Computed values

DFT-r2SCAN predicts that monoclinic Ba4CuNiTi2O12 (C2/m) has a magnetic moment per formula unit of 0.00 μB. DFT-PBE gives trigonal Li6TmIr2 (P-3m1) (remark: 4f moments left out) a magnetic moment per formula unit of 0.00 μB.